Simulation summary

Task: estimate the r2SCAN+rVV10 result for monoclinic Na$_3$Ce$_2$AgSe$_6$ in C2/m, monoclinic.
Answer: energy above hull (E$_{hull}$) 25 meV/atom, cohesive energy per atom 4.10 eV atom⁻¹ and theoretical density 5.09 g cm⁻³

Task: estimate the r2SCAN+U result for orthorhombic SrLaMnFeO$_6$ in Pmma, orthorhombic.
Answer: energy above hull (E$_{hull}$) 20 meV/atom and theoretical density 6.21 g cm⁻³

Q: What does r²SCAN give for monoclinic CaMo$_2$O$_7$ in P2$_1$, monoclinic?
A: The energy above hull (E$_{hull}$) is 98 meV/atom, the cohesive energy per atom is 5.71 eV atom⁻¹ and the theoretical density is 3.08 g cm⁻³.

Task: estimate the r²SCAN result for monoclinic Mg$_2$VPt$_3$Sb$_3$ in Cc, monoclinic.
Answer: energy above hull (E$_{hull}$) 5 meV/atom, cohesive energy per atom 4.34 eV atom⁻¹, theoretical density 9.65 g cm⁻³ and formation energy E$_f$ calculated with spin–orbit coupling (SOC) -0.684 eV atom⁻¹

Task: estimate the r²SCAN result for hexagonal KGaSi in P$\bar{6}$m2, hexagonal.
Answer: energy above hull (E$_{hull}$) 0.0 meV/atom, cohesive energy per atom 2.98 eV atom⁻¹ and theoretical density 2.80 g cm⁻³

Task: estimate the r2SCAN+rVV10 result for tetragonal Ba$_4$In$_2$Te$_2$Se$_5$ in P4/mbm, tetragonal.
Answer: energy above hull (E$_{hull}$) 0.0 meV/atom, cohesive energy per atom 4.24 eV atom⁻¹, theoretical density 5.65 g cm⁻³ and formation energy E$_f$ calculated with spin–orbit coupling (SOC) -1.724 eV atom⁻¹

Q: What does r2SCAN+U+rVV10 give for triclinic AgCu$_5$Br$_{12}$ in P$\bar{1}$, triclinic?
A: The energy above hull (E$_{hull}$) is 4 meV/atom and the theoretical density is 5.01 g cm⁻³.

Task: estimate the r2SCAN+rVV10 result for triclinic C$_{20}$H$_{19}$F in P$\bar{1}$, triclinic.
Answer: energy above hull (E$_{hull}$) 137 meV/atom, cohesive energy per atom 5.08 eV atom⁻¹ and theoretical density 1.35 g cm⁻³

Task: estimate the r2SCAN+U result for MnZrO3 in P63cm.
Answer: energy above hull (E$_{hull}$) 10 meV/atom and theoretical density 5.28 g cm⁻³

Task: estimate the r²SCAN result for SrPaF6 in Fm-3m.
Answer: energy above hull (E$_{hull}$) 73 meV/atom, cohesive energy per atom 5.81 eV atom⁻¹, theoretical density 3.64 g cm⁻³ and formation energy E$_f$ calculated with spin–orbit coupling (SOC) -4.123 eV atom⁻¹

Task: estimate the r2SCAN+rVV10 result for rhombohedral UHBr$_2$ in R3m, rhombohedral.
Answer: energy above hull (E$_{hull}$) 0.0 meV/atom, cohesive energy per atom 4.19 eV atom⁻¹, theoretical density 6.89 g cm⁻³ and formation energy E$_f$ calculated with spin–orbit coupling (SOC) -1.335 eV atom⁻¹

Q: What does r2SCAN+rVV10 give for hexagonal GdDyH$_2$Br$_4$ in P$\bar{6}$m2, hexagonal (remark: 4f levels left out)?
A: The energy above hull (E$_{hull}$) is 1 meV/atom, the theoretical density is 5.99 g cm⁻³ and the M$_{tot}$ (excl. Dy 4f) is 0.00 μB per formula unit.

Q: What does r²SCAN give for monoclinic Na$_3$Bi$_2$NpS$_6$ in C2/m, monoclinic?
A: The energy above hull (E$_{hull}$) is 2 meV/atom, the cohesive energy per atom is 3.72 eV atom⁻¹, the theoretical density is 5.29 g cm⁻³ and the formation energy E$_f$ calculated with spin–orbit coupling (SOC) is -1.153 eV atom⁻¹.

Q: What does r2SCAN+rVV10 give for rhombohedral K$_3$Y$_3$TeS$_8$ in R$\bar{3}$m, rhombohedral?
A: The energy above hull (E$_{hull}$) is 12 meV/atom, the cohesive energy per atom is 4.61 eV atom⁻¹, the theoretical density is 3.16 g cm⁻³ and the formation energy E$_f$ calculated with spin–orbit coupling (SOC) is -1.750 eV atom⁻¹.

Task: estimate the r²SCAN result for rhombohedral RbH$_3$ in R3m, rhombohedral.
Answer: energy above hull (E$_{hull}$) 53 meV/atom, cohesive energy per atom 2.01 eV atom⁻¹ and theoretical density 1.97 g cm⁻³

As measured, BiF3 (phase not stated) has a cohesive energy of 3.47 eV per atom (heats of formation), a density of 8.3 g/cm³ and a formation enthalpy of -900 kJ/mol (298 K).
Q: What does r²SCAN give for BiF3 in P-3c1?
A: The energy above hull (E$_{hull}$) is 11 meV/atom, the cohesive energy per atom is 3.83 eV atom⁻¹, the theoretical density is 8.60 g cm⁻³ and the formation energy E$_f$ calculated with spin–orbit coupling (SOC) is -2.443 eV atom⁻¹.

Q: What does r²SCAN give for Cu3Sb(PO4)4 in Pm?
A: The energy above hull (E$_{hull}$) is 81 meV/atom, the cohesive energy per atom is 4.78 eV atom⁻¹, the theoretical density is 4.24 g cm⁻³ and the formation energy E$_f$ calculated with spin–orbit coupling (SOC) is -1.728 eV atom⁻¹.

Task: estimate the r2SCAN+U result for monoclinic SrFeO$_2$Cl in C2/m, monoclinic.
Answer: energy above hull (E$_{hull}$) 19 meV/atom and theoretical density 3.89 g cm⁻³

Task: estimate the r2SCAN+rVV10 result for tetragonal Cs$_2$PaI$_5$Cl in I4mm, tetragonal.
Answer: energy above hull (E$_{hull}$) 10 meV/atom, cohesive energy per atom 3.55 eV atom⁻¹, theoretical density 4.82 g cm⁻³ and formation energy E$_f$ calculated with spin–orbit coupling (SOC) -1.646 eV atom⁻¹

Q: What does r2SCAN+U give for rhombohedral Ra$_3$Mn$_2$RuO$_9$ in R3m, rhombohedral?
A: The energy above hull (E$_{hull}$) is 26 meV/atom, the theoretical density is 8.14 g cm⁻³ and the formation energy E$_f$ calculated with spin–orbit coupling (SOC) is -2.322 eV atom⁻¹.

Q: What does r2SCAN+rVV10 give for Li2Tl2GeTe4 in Fmm2?
A: The energy above hull (E$_{hull}$) is 21 meV/atom, the cohesive energy per atom is 2.98 eV atom⁻¹, the theoretical density is 6.39 g cm⁻³ and the formation energy E$_f$ calculated with spin–orbit coupling (SOC) is -0.504 eV atom⁻¹.

Q: What does r²SCAN give for monoclinic Rb$_2$CdP$_2$O$_7$ in P2$_1$/c, monoclinic?
A: The energy above hull (E$_{hull}$) is 0.0 meV/atom, the cohesive energy per atom is 4.76 eV atom⁻¹ and the theoretical density is 3.63 g cm⁻³.

Task: estimate the r²SCAN result for Y3Fe2CoNi6 in R-3m.
Answer: energy above hull (E$_{hull}$) 72 meV/atom, cohesive energy per atom 4.78 eV atom⁻¹ and theoretical density 7.50 g cm⁻³

Task: estimate the r²SCAN result for rhombohedral Ca$_2$LaTaO$_6$ in R$\bar{3}$, rhombohedral.
Answer: energy above hull (E$_{hull}$) 89 meV/atom, cohesive energy per atom 6.67 eV atom⁻¹, theoretical density 5.70 g cm⁻³ and formation energy E$_f$ calculated with spin–orbit coupling (SOC) -3.357 eV atom⁻¹

Q: What does r2SCAN+U give for MoTiSr3O7 in Imm2, orthorhombic?
A: The energy above hull (E$_{hull}$) is 12 meV/atom and the theoretical density is 5.38 g cm⁻³.

Q: What does r²SCAN give for TiGeO4 in Cmmm?
A: The energy above hull (E$_{hull}$) is 15 meV/atom, the cohesive energy per atom is 5.88 eV atom⁻¹ and the theoretical density is 5.17 g cm⁻³.

When Ce3CuSiS7 (P63) is measured, the density is 4.69 g/cm³ (hexagonal, single crystal, X-ray density from lattice parameters).
Task: estimate the r²SCAN result for hexagonal Ce$_3$CuSiS$_7$ in P6$_3$, hexagonal.
Answer: energy above hull (E$_{hull}$) 0.0 meV/atom, cohesive energy per atom 5.26 eV atom⁻¹ and theoretical density 4.61 g cm⁻³

Task: estimate the r2SCAN+U result for trigonal NiVSbO$_6$ in P$\bar{3}$1c, trigonal.
Answer: energy above hull (E$_{hull}$) 144 meV/atom, theoretical density 5.67 g cm⁻³ and formation energy E$_f$ calculated with spin–orbit coupling (SOC) -1.715 eV atom⁻¹

Task: estimate the r2SCAN+rVV10 result for orthorhombic LaCeBr$_6$ in Amm2, orthorhombic.
Answer: energy above hull (E$_{hull}$) 10 meV/atom, cohesive energy per atom 4.42 eV atom⁻¹ and theoretical density 5.17 g cm⁻³

Task: estimate the r²SCAN result for rhombohedral Ba$_2$Zn(BO$_3$)$_2$ in R$\bar{3}$m, rhombohedral.
Answer: energy above hull (E$_{hull}$) 22 meV/atom, cohesive energy per atom 5.90 eV atom⁻¹ and theoretical density 5.53 g cm⁻³

Q: What does r2SCAN+rVV10 give for monoclinic C$_{10}$H$_{20}$CuN$_2$O$_6$ in P2$_1$/c, monoclinic?
A: The energy above hull (E$_{hull}$) is 124 meV/atom, the cohesive energy per atom is 4.43 eV atom⁻¹ and the theoretical density is 1.58 g cm⁻³.

Task: estimate the r²SCAN result for monoclinic Na$_3$Sc$_2$RhO$_6$ in C2/m, monoclinic.
Answer: energy above hull (E$_{hull}$) 8 meV/atom, cohesive energy per atom 5.33 eV atom⁻¹ and theoretical density 4.40 g cm⁻³